Simulation summary

PBEsol predicts that monoclinic Y2TeSeF2 (C2/m) (+1% (010) biaxial strain, out-of-plane dimension fixed) (remark: without LO-TO splitting) has a top zone-centre optical mode of 423 cm-1.
r2SCAN predicts that monoclinic intermetallic Fe2Ni2Pd3 (C2/m) has a heat of formation of -0.07 eV per atom.
r2SCAN gives cubic intermetallic Rh2AuIn (Fm-3m) a Rh-site μ_spin magnitude (incl. SOC) of 0.34 Bohr magnetons and a spin contribution to the total magnetic moment with SOC of 0.66 μB per formula unit.
LAK gives cubic intermetallic GaFe (Pm-3m) (remark: doubtful: it relaxed to a cell whose proportions differ from the given one's by over 8%) a magnetic moment of 1.30 μB per atom.
r²SCAN with HSE06 band edges predicts that interstitial S in orthorhombic mercury beryllium sulfide (HgBeS2) (Pna2_1) has a zero-phonon energy for electron capture at a centre of charge +1 of 1.78 eV, a lattice reorganization energy λ (e⁻ capture, initial q = +1) of 0.45 eV, an avg. phonon energy (e⁻ capture at q = +1) of 40 meV, a classical ΔEb for nonradiative electron capture at charge +1 of 1.00 eV, an emission peak energy for radiative electron capture in charge state +1 of 1.33 eV and a FWHM at 300 K of the luminescence from electron capture by a centre of charge +1 of 0.39 eV.
HSE06 predicts that alpha-AuTi (uniaxially strained by +0.8% along [001]) has a frequency of the lowest Γ-point optical mode (negative values denote imaginary frequencies) of 104.8 cm-1.
r²SCAN+rVV10 predicts that tetragonal Ba4KSb3O (I4/mcm) (T/K = 300) has a phonon thermal conductivity (κph) of 1.4 W/mK, an isotopically pure κph of 1.4 W/mK, a lattice thermal conductivity κL for 100 nm grains of 1.0 W/mK, a lattice thermal diffusivity (D_lat) of 1.2 mm²/s, a ρc_v of 1.12 MJ/(m³ K) and a specific-heat-weighted anharmonic phonon linewidth in percent of frequency of 1.6.
LDA (VWN) predicts that AgZr2Al (P4/mmm) has a mean density of states in a window of roughly ±0.2 eV centred on EF of 0.831 states/eV per atom and a Fermi-surface average of vF of 3.544 10⁵ m/s.